LDA run on Ni5Pd3 [I4/mmm, No. 139] (remark: another spin order may be lower) finished: net moment per formula unit = 4.51 μB
PBEsol run on coesite (O2Si) [C2/c, No. 15] finished: net moment per formula unit = 0.00 μB
r2SCAN run on Sc5Si3 [P63/mcm, No. 193] finished: net moment per formula unit = 0.00 μB
WC run on MnZnO2 [P-6m2] (remark: not the ground state) finished: net moment per formula unit = 4.94 μB
r2SCAN run on Ac2O8OsTl [P-1, No. 2] finished: net moment per formula unit = 0.00 μB
vdW-DF2 run on Fe13CoIr2 [P4/mmm] (remark: another spin order may be lower) finished: net moment per formula unit = 32.87 μB
PBE run on BrLa2Os2 [R-3m, No. 166] finished: net moment per formula unit = 0.00 μB
r2SCAN run on Li4O4Pd [C2/m, No. 12] finished: net moment per formula unit = 0.00 μB
r2SCAN+rVV10 run on Li2N2Sn [P-3m1, No. 164] finished: net moment per formula unit = 0.00 μB
r2SCAN run on Pd4Pt3Ag [C2/m] finished: net moment per formula unit = 2.45 μB
HSE06 run on Co4Mn2Pd3 [C2/m, No. 12] (remark: another spin order may be lower) finished: net moment per formula unit = 16.76 μB
r2SCAN run on F4Li2Mg [Cmmm, No. 65] finished: net moment per formula unit = 0.00 μB
r2SCAN+SOC run on C3TiVW [P-6, No. 174] (remark: another spin order may be lower) finished: net moment per formula unit = 2.15 μB
r2SCAN run on Al2OTi6 [Fm-3m, No. 225] finished: net moment per formula unit = 0.00 μB
r2SCAN run on Dy2O2Se [P-3m1, No. 164] (remark: other calculations of this phase find no net moment) finished: net moment per formula unit = 10.0 μB
r2SCAN run on FeGe [Pnma, No. 62] finished: net moment per formula unit = 2.0 μB
r2SCAN run on GaIrMnNi [I-4m2, No. 119] finished: net moment per formula unit = 0.00 μB
PBEsol run on MgWO4 [C2] finished: net moment per formula unit = 0.00 μB
PBE+U run on Sr2LuNi3O7 [Pmm2] (remark: another spin order may be lower) finished: net moment per formula unit = 5.00 μB
r2SCAN run on N4Sc2Zn3 [P63/mmc, No. 194] finished: net moment per formula unit = 0.00 μB
SOGGA run on Ba2LiO6Ti [Fm-3m, No. 225] (remark: doubtful: a missing or small moment may come from starting with too little spin, or none) finished: net moment per formula unit = 0.00 μB
r2SCAN run on LuNiSi3 [Cmmm] finished: net moment per formula unit = 0.00 μB
HSE06 run on O4TaTi [C2/m, No. 12] finished: net moment per formula unit = 1.00 μB
vdW-DF run on CoF2H4O2 [C2/m, No. 12] (remark: other calculations of this phase find no net moment) finished: net moment per formula unit = 3.00 μB